{"formula": "InMoO4", "sg": "Cmmm", "xc": "r2SCAN+U", "isochoric molar heat capacity at 50 K [J/(mol K)]": 15.6, "isochoric molar heat capacity at 100 K [J/(mol K)]": 45.0, "isochoric molar heat capacity at 200 K [J/(mol K)]": 89.4, "isochoric molar heat capacity at 298 K [J/(mol K)]": 113.4, "isochoric molar heat capacity at 600 K [J/(mol K)]": 138.6, "isochoric molar heat capacity at 1000 K [J/(mol K)]": 145.2}
{"formula": "TaPd", "sg": "Pmma", "xc": "PBEsol+DMFT", "electronic specific heat coefficient C_el/T [mJ/(mol K²)]": 4.672}
{"formula": "CsCl-type RbF", "observed": "RbF (Fm-3m): heat capacity 50.5 J/(mol K) (298 K)", "xc": "r2SCAN meta-GGA", "isochoric molar heat capacity at 50 K [J/(mol K)]": 20.4, "isochoric molar heat capacity at 100 K [J/(mol K)]": 37.0, "isochoric molar heat capacity at 200 K [J/(mol K)]": 46.0, "isochoric molar heat capacity at 298 K [J/(mol K)]": 48.0, "isochoric molar heat capacity at 600 K [J/(mol K)]": 49.4, "isochoric molar heat capacity at 1000 K [J/(mol K)]": 49.8}
{"formula": "TaNb", "sg": "I41/amd", "observed": "Nb0.5Ta0.5 (alloy, Im-3m): Sommerfeld coefficient 6.3 mJ/(mol K²)", "xc": "PBEsol+DMFT", "electronic specific heat coefficient C_el/T [mJ/(mol K²)]": 6.970}